| compound | symmetry | method | result |
|---|---|---|---|
| RbKPb₂Sb₂ | P3m1 | r²SCAN+rVV10 | electron effective mass 0.28 electron masses |
| InGaUBr₆ | P3̄1c | r²SCAN+U | electron mass (in the ab plane) 30 m_e; electron mass (along c) 16 m_e |
| W in contact with CdTe(110) | - | DFT-r2SCAN | interface energy 2.09 J/m² |
| CaYAsSe | R3m | r²SCAN+rVV10 | mean on site force constant (Ca) 81 N/m; mean on site force constant (Y) 119 N/m; mean on site force constant (As) 121 N/m; mean on site force constant (Se) 85 N/m |
| Li₃Ce₂AgS₆ | C2/m | r²SCAN shifted to the HSE06 gap | refractive index at 589 nm (at 51° from a) 2.65; refractive index at 589 nm (along b) 2.00; refractive index at 589 nm (at 36° from c) 2.75 |
| C14H24N2NiO15P4 | C2/c | SCAN+rVV10 | largest spin moment on one atom 1.681 μB |
| Ca₂LaPaO₆ | R3 | r²SCAN+SOC | valence spin splitting 130 meV; conduction spin splitting 44 meV |
| La₃GeN | Pm3̄m | r²SCAN+rVV10 | elastic constant (C11) 162 GPa; elastic constant (C12) 38.0 GPa; elastic constant (C44) 35.7 GPa |